Calculated properties

[r2SCAN+rVV10] Ga15OsSe40 (space group P1, No. 1): cell volume V (56 atoms) = 1430 Å³, volume per atom = 25.53 Å³
[r²SCAN] La5ScMg4 (space group P4/mmm, No. 123): cell volume V (10 atoms) = 315.7 Å³, volume per atom = 31.57 Å³
[r2SCAN+rVV10] TlMo3Se3 (space group P63/m, No. 176): cell volume V = 313.2 Å³, number of formula units Z = 2
[PET-OMAD-S (machine-learned potential)] YSc4N5 (space group I4/mmm, No. 139): cell volume V = 236.7 Å³, number of atoms in the cell = 20, volume per atom = 11.84 Å³
[HISS] YMgAl4 (space group F-43m, No. 216): cell volume V (Z = 4) = 469.4 Å³
[r²SCAN] Na3Tl3CrO8 (space group R-3m, No. 166): cell volume V (hexagonal axes) = 609.8 Å³, number of formula units Z = 3, volume per atom = 13.55 Å³
[r²SCAN] K2MgF4 (space group I4/mmm): cell volume V = 205.7 Å³, number of formula units Z = 2
[PET-OMAD-S (machine-learned potential)] Na4MgAg (space group I422): cell volume V (12 atoms) = 347.7 Å³
[HSE12s] TaW6 (space group R-3m, No. 166): cell volume V (hexagonal axes, Z = 3) = 336.4 Å³
[MS2] Sr3SnS (space group Pm-3m): cell volume V (Z = 1) = 179.6 Å³
[r²SCAN] TaCo2B2 (space group P31, No. 144): cell volume V = 144.5 Å³, number of formula units Z = 3, volume per atom = 9.630 Å³
[GGA-PBEsol] HfZr3C4 (space group P4/mmm): cell volume V = 100.8 Å³, number of formula units Z = 1
[GGA-PBEsol] KNaBi2Hf4O12 (space group Pmm2, No. 25): cell volume V = 277.0 Å³, number of formula units Z = 1, volume per atom = 13.85 Å³
[rigid-ion Morse (force field)] LiFeO2 (space group P63mc, No. 186) (remark: not the ground state): cell volume V = 69.17 Å³, number of atoms in the cell = 8
[PET-OMAD-S+D3(BJ) (machine-learned potential)] CuAu-ordered CuGaS2 (space group P-4m2): cell volume V (Z = 1) = 70.87 Å³
[MACE-MPA-0 (machine-learned potential)] BaNiRhP2 (space group I-4m2, No. 119): cell volume V = 196.6 Å³, number of formula units Z = 2
[HSE] Au2CuGe4 (space group R-3m): cell volume V (hexagonal axes) = 395.4 Å³, number of atoms in the cell = 21
[r²SCAN] PdPb5Bi2 (space group I4/m, No. 87): cell volume V = 955.2 Å³, number of formula units Z = 4
[BEEF-vdW] Mg3NiSc4 (space group Im-3m, No. 229): cell volume V (16 atoms) = 337.1 Å³
[r²SCAN] YCo4Si2 (space group P42/mnm, No. 136): cell volume V = 186.8 Å³, number of formula units Z = 2
[r2SCAN+SOC] CuAl7 (space group Fm-3m, No. 225): cell volume V = 488.6 Å³, number of atoms in the cell = 32
[r²SCAN] SrPd4Ag8 (space group I4/mmm, No. 139): cell volume V = 476.6 Å³, number of atoms in the cell = 26
[SevenNet-l3i5 (machine-learned potential)] KZn2BO3Cl2 (space group R32, No. 155): cell volume V (hexagonal axes) = 585.8 Å³, number of atoms in the cell = 27
[GGA-PBEsol] Ba2SrTi3O9 (space group Pm, No. 6): cell volume V (Z = 1) = 185.7 Å³